Simulation summary

Co2Pd2Pt (I4mm)
functional: GGA-PBEsol
remark: another spin order may be lower
magnetic moment: 4.29 μB per formula unit

La2RuVO6 (P4/mmm)
functional: GGA-PBE
remark: doubtful; another spin order may be lower
total spin moment: 1.04 μB/formula unit